DFT results

We ran r2SCAN+U on CaNi₂Fe(PO₄)₃ (space group Imma, #74) and found that its net moment is 0.00 μB per formula unit.
When ScHfCo₆B₄ (space group P6/mmm, #191) is calculated with r2SCAN meta-GGA, the total magnetic moment is 0.00 μB per formula unit.
When SrMn₃Br₈ (space group R3̄m, #166) is calculated with r2SCAN+U+rVV10, the total spin moment is 0.00 μB/formula unit.
We ran r2SCAN+rVV10 on Sn₂C₈(P₂O₇) (space group P3̄, #147) and found that its net magnetic moment per formula unit is 0.00 μB.
When SrLaAlO4 (space group I4mm) is calculated with r2SCAN meta-GGA, the total spin moment is 0.00 μB/formula unit.
When NaTa₃O₆ (space group Immm, #71) is calculated with r2SCAN meta-GGA, the total magnetic moment per formula unit is 0.00 μB.
We ran r2SCAN meta-GGA on Ag₃ScGeO₅ (space group Cmc2₁, #36) and found that its magnetic moment is 0.00 μB per formula unit.
We ran r2SCAN+rVV10 on Be₂SnSiP₄ (space group I4̄, #82) and found that its magnetic moment per formula unit is 0.00 μB.
We ran r2SCAN meta-GGA on Co₅NiCu₄ (space group P3m1, #156) (remark: another spin order may be lower) and found that its net moment is 9.89 μB per formula unit.
When VTi2Si2C5 (space group P3m1) is calculated with r2SCAN+SOC (remark: another spin order may be lower), the total spin moment per formula unit is 0.86 μB.
When TmMg₃ (space group Pm3̄m, #221) is calculated with DFT (PBE) (remark: 4f moments left out), the total spin moment is 0.00 μB/formula unit.
When HgAl₂GeAs₄ (space group I4̄2m, #121) is calculated with r2SCAN+rVV10, the net moment is 0.00 μB per formula unit.
We ran r2SCAN meta-GGA on hexagonal Ga₂S₃ and found that its total spin moment is 0.00 μB/formula unit.
We ran r2SCAN meta-GGA on Zr₆Ta₃Mo₂C₉ (space group I4/mmm, #139) and found that its total spin moment is 0.00 μB/formula unit.
When Ni₇GeSi₁₆ (space group Fm3̄m, #225) is calculated with r2SCAN meta-GGA, the total spin moment is 0.00 μB per formula unit.
We ran r2SCAN meta-GGA on TiNbC₂ (space group I4₁/amd, #141) and found that its net magnetic moment per formula unit is 0.00 μB.